DFT results

tetragonal Ca1 Ru1 Zn2 (space group P4/mmm, No. 123) by PBEsol => lowest ω$_{opt}$(Γ) (< 0 if imaginary) 141.8 1/cm
cubic Co2 Ga1 Ru1 (space group Fm-3m, No. 225), same cell size and shape as FeCo$_{2}$Ga by r²SCAN => lowest ω$_{opt}$(Γ) (< 0 if imaginary) 218.8 1/cm